DFT results

| Crystal | Symmetry | Case | experiment | Method | Remark | Result |
|---|---|---|---|---|---|---|
| zinc selenide | - | copper-on-zinc substitution | ZnSe (F-43m): defect level above the valence band 0.72 eV (single crystal, for Cu, acceptor, Cu on Zn site, neutral to singly negative), defect level below the conduction band 1.98 eV (single crystal, for Cu, acceptor, Cu on Zn site, singly negative to neutral) | HSE06 | further charges may be stable | (−1/0) charge transition level above the VBM 0.72 eV; (−1/0) charge transition level below the CBM 1.70 eV |
| C17H12F4O | P-1 | - | - | r2SCAN+rVV10 | - | formation enthalpy -0.2 eV/atom |
| HfZrAs$_{2}$Te$_{2}$ | Imm2 | - | - | r2SCAN | - | plasma frequency 1.24 eV; square root of the mean-square Fermi velocity 3.37 ×10⁵ m/s; resistivity–mean free path product (ρλ) 118 ×10⁻¹⁶ Ω m²; lowest plasma frequency ω$_{p}$ 1.02 eV; largest principal plasma frequency 1.54 eV; electrical resistivity times electron mean free path (ρ·λ) for transport along the best axis 84.6 ×10⁻¹⁶ Ω m² |
| magnesium selenite | Pnma | - | - | r2SCAN | - | V/N 11 Å³/atom |
| Sr2Ag5Zn4 | Fmmm | - | - | r2SCAN | - | calculated energy gap 0.0 eV |
| CrTe2 | P63mc | - | - | r2SCAN+rVV10 | - | single-crystal elastic constant C11 70.2 GPa; single-crystal elastic constant C12 27.8 GPa; single-crystal elastic constant C13 24.4 GPa; single-crystal elastic constant C33 47.9 GPa; single-crystal elastic constant C44 8.0 GPa |
| orthorhombic Ga2Se3 | Imm2 | at 300 K | Ga2Se3 (defect zinc blende, F-43m): thermal conductivity 0.51 W/(m K) (lattice part) | r2SCAN+rVV10 | - | phonon thermal conductivity (κ$_{ph}$) 7.2 W m-1 K-1; κ$_{lat}$ without phonon-isotope scattering 7.4 W m-1 K-1; phonon thermal conductivity κ$_{ph}$ in grains of size 100 nm 4.6 W m-1 K-1; lattice contribution to the thermal diffusivity 4.6 mm²/s; volumetric heat capacity at constant volume 1.58 MJ/(m³ K); heat-capacity-weighted anharmonic linewidth-to-frequency ratio in percent 1.0 |
| Sb$_{2}$SeS$_{2}$(0001) | R$\bar{3}$m | - | - | r2SCAN+rVV10 | - | surface ionization energy 5.9 eV |
| 9R sodium | R$\bar{3}$m | - | Na (Im-3m): transverse speed of sound 1620 m/s (at 12 MHz); Na (bcc, Im-3m): longitudinal speed of sound 3310 m/s, or 3.31 km/s, Debye temperature 160 K (calorimetric) | r2SCAN | metallic, and in good metals electrons carry most of the heat | Pugh ratio (K/G) 2.77; speed of sound (longitudinal) 3.35 km s⁻¹; transverse sound velocity 1.65 km s⁻¹; average sound velocity 1.86 km s⁻¹; Debye temperature 165 K; minimal lattice thermal conductivity (k$_{min}$) 0.33 W m-1 K-1 |
| ZnNiMn$_{2}$O$_{6}$ | R3 | - | - | r2SCAN+U | - | magnetic moment per atom 0.4 μ_B/atom |
| LiZrNiIn | P4$_{2}$22 | - | - | HSE06 | - | calculated energy gap 0.0 eV |
| Ag$_{3}$Ga$_{2}$Al$_{6}$ | R$\bar{3}$m | - | - | r2SCAN | - | bulk modulus B 91 GPa |